Calculated properties

InAl2GaAs2Sb2 in Pm was studied in PET-OMAD-S (machine-learned potential), where its volume of the unit cell (8 atoms) equals 216.7 Å³.